Calculated properties

According to r2SCAN meta-GGA, Sr3Ag2Zn2 (C2/m) has a visible light transmittance of a 10 nm film of 43 %, a spectral extent of optical hyperbolicity of 0.00 eV and an average imaginary part of the interband relative permittivity (800–2500 nm) of 35. According to r2SCAN+rVV10, rhombohedral HgGaSbTe (R3m) has a phonon free energy at 50 K of 19 meV per atom, a phonon free energy at 100 K of 10 meV per atom, a phonon free energy at 200 K of -21 meV per atom, a phonon free energy at 298 K of -64 meV per atom, a phonon free energy at 600 K of -238 meV per atom and a phonon free energy at 1000 K of -530 meV per atom. According to r2SCAN+rVV10, trigonal Zr3SBr7 (P3m1) has a m*_DOS (electrons) of 5.3 m₀, an effective density of states in the conduction band at 300 K of 3.1e+20 cm^-3, an energy distance to the next-lowest conduction band with the same spin orientation of 0.11 eV, a hole effective mass mp* of 11 m₀, a DOS effective mass m*_DOS (holes) of 9.1 m₀ and an effective density of states in the valence band at 300 K of 6.9e+20 cm^-3. According to r2SCAN meta-GGA, the orthorhombic lanthanum indate (121) surface (Pnma) has a surface energy per unit area of 1.2 J/m². At the DFT (PBEsol) level, cubic VFeCoGa (F-43m) (under uniaxial strain of +0.8% in the [001] direction) shows a mean density of states in a window of roughly ±0.2 eV centred on EF of 0.819 states/eV per atom, a mean carrier speed at the Fermi energy of 1.470 10⁵ m/s, a spin polarization near the Fermi level of 79.84 %, a maximum local spin moment of 0.546 μB, a magnetocrystalline anisotropy energy (positive for an easy axis) of 0.004 meV per atom and a Ku of 0.058 MJ/m³. According to mBEEF, rhombohedral PdCu3 (R-3m) has a mean density of states in a window of roughly ±0.4 eV centred on EF of 0.359 states/eV per atom. At the r2SCAN+rVV10 level, CsNaPaS3 (P21/m) shows an effective density of states in the valence band at 300 K of 1e+21 cm^-3, a spacing between the uppermost valence band and the next one of like spin of 0.00 eV and an absolute VBM↑–VBM↓ separation of 2.21 eV. At the r2SCAN meta-GGA level, La5Ge2Sb (I4/mcm) shows a ΔEf of -1.0 eV/atom. According to MACE-MPA-0 (machine-learned potential), tetragonal FePd2Cu (P4/mmm) has a ΔEf of -0.1 eV/atom. According to HSE06 hybrid DFT, interstitial O in amorphous SnO2 (remark: this method failed its lab check; a learned potential made the glass) has a CTL standard deviation across sites, (+1/0), relative to E_VBM of 0.38 eV, a CTL standard deviation across sites, (-1/-2), relative to E_VBM of 0.24 eV and a CTL standard deviation across sites, (0/-2), relative to E_VBM of 0.20 eV. At the r2SCAN with HSE06 band edges level, a Se vacancy (VSe) in orthorhombic Ta2Pt3Se8 (Pbam) (4h site at (0.07, 0.37, 0.5), under the most favorable growth conditions for the defect) shows a formation energy with the Fermi level at midgap of 1.64 eV. At the r2SCAN meta-GGA level, monoclinic Na2PdO3 (C2/m) shows a Na-projected ⟨ωph⟩ of 237 cm^-1, a Pd-projected ⟨ωph⟩ of 252 cm^-1 and an O-projected ⟨ωph⟩ of 441 cm^-1.